Compound & Theory & Remark & Result \\
\hline
junction between AlAs and AlSb$_{0.25}$P$_{0.75}$, coherently strained to (001)-oriented GaAs & HSE06+SOC & - & hole barrier from the first layer into the second -0.224 eV; computed first layer's gap 1.971 eV; computed second layer's gap 1.504 eV \\
WSSe monolayer (S side down) supported on Pt$_3$Sn(111) & r2SCAN+rVV10 with HSE06 band edges & this method failed a lab check: a barrier's change between two contacts, against spectra & electron barrier 0.819 eV; hole barrier 1.111 eV \\